Crystal  Space group  Functional  Remark  Result
Li$_{4}$Be$_{3}$(PO$_{4}$)$_{3}$Cl sodalite  -  r2SCAN  signs depend on the cell's orientation  bare electronic contribution to r$_{41}$ -0.32 pm/V
Cd2ZnSe3  Imm2  r²SCAN and r²SCAN+rVV10  signs depend on the cell's orientation  bare electronic contribution to r$_{42}$ 2.92 pm/V; bare electronic contribution to r$_{23}$ 2.92 pm/V; bare electronic contribution to r$_{51}$ -2.59 pm/V; bare electronic contribution to r$_{13}$ -2.61 pm/V; bare electronic contribution to r$_{33}$ 0.12 pm/V
CaSb$_{2}$F$_{12}$  #5  r²SCAN and r²SCAN+rVV10  signs depend on the cell's orientation  bare electronic contribution to r$_{61}$ -0.15 pm/V; bare electronic contribution to r$_{22}$ 0.15 pm/V; bare electronic contribution to r$_{12}$ -0.15 pm/V; bare electronic contribution to r$_{41}$ 0.00 pm/V; bare electronic contribution to r$_{52}$ 0.00 pm/V; bare electronic contribution to r$_{32}$ 0.00 pm/V
PdF4  Fdd2  r2SCAN  signs depend on the cell's orientation  bare electronic contribution to r$_{51}$ 6.84 pm/V; bare electronic contribution to r$_{13}$ 5.02 pm/V; bare electronic contribution to r$_{42}$ 5.06 pm/V; bare electronic contribution to r$_{23}$ 3.68 pm/V; bare electronic contribution to r$_{33}$ -0.34 pm/V
AgGaAl$_{4}$S$_{8}$  #111  r2SCAN  signs depend on the cell's orientation  bare electronic contribution to r$_{63}$ 1.05 pm/V; bare electronic contribution to r$_{41}$ 1.01 pm/V
TiRuTe  #216  r2SCAN  signs depend on the cell's orientation  bare electronic contribution to r$_{41}$ 0.43 pm/V
Y$_{4}$C$_{3}$  #220  r2SCAN  signs depend on the cell's orientation  bare electronic contribution to r$_{41}$ -2.06 pm/V
lithium scandium diphosphate  #4  r2SCAN  signs depend on the cell's orientation  bare electronic contribution to r$_{22}$ 0.41 pm/V; bare electronic contribution to r$_{32}$ 0.18 pm/V; bare electronic contribution to r$_{43}$ 0.18 pm/V; bare electronic contribution to r$_{61}$ -0.41 pm/V; bare electronic contribution to r$_{63}$ -0.20 pm/V; bare electronic contribution to r$_{52}$ -0.21 pm/V
AlPO4  P21  r2SCAN  signs depend on the cell's orientation  bare electronic contribution to r$_{61}$ -0.20 pm/V; bare electronic contribution to r$_{12}$ -0.20 pm/V; bare electronic contribution to r$_{52}$ 0.08 pm/V; bare electronic contribution to r$_{63}$ 0.08 pm/V
BaSrZn$_{2}$O$_{2}$Te$_{2}$  #156  r2SCAN  signs depend on the cell's orientation  bare electronic contribution to r$_{33}$ -1.34 pm/V; bare electronic contribution to r$_{51}$ -0.10 pm/V; bare electronic contribution to r$_{22}$ 0.21 pm/V; bare electronic contribution to r$_{13}$ -0.08 pm/V
ScAlCO  #186  r2SCAN  signs depend on the cell's orientation  bare electronic contribution to r$_{33}$ 3.61 pm/V; bare electronic contribution to r$_{51}$ -1.49 pm/V; bare electronic contribution to r$_{13}$ -1.09 pm/V
α-gallium orthophosphate  -  r2SCAN  signs depend on the cell's orientation  bare electronic contribution to r$_{11}$ -0.56 pm/V; bare electronic contribution to r$_{41}$ 0.00 pm/V